DFT results

Im-3m Na(110) on P-3m1 CaZn2As2(0001) was studied in r2SCAN+rVV10 (remark: this method failed a lab check: work of separation), where its W_sep equals 0.687 J/m^2.